Calculated properties

Ca₂NiSbO₆ (P1̄) by r2SCAN+U => effective density of valence states at 300 K 2.3e+19 per cm³, distance to the next valence band of its spin 0.14 eV, distance to the valence top of the other spin 0.38 eV
Ba₂VSe₃F₂ (Pnma) by r²SCAN => effective density of valence states at 300 K 6e+20 per cm³, distance to the next valence band of its spin 0.00 eV, distance to the valence top of the other spin 0.84 eV
CsNaNpBr₆ (P3̄1c) by r2SCAN+rVV10 => effective density of valence states at 300 K 1.6e+21 per cm³, distance to the next valence band of its spin 0.00 eV, distance to the valence top of the other spin 0.62 eV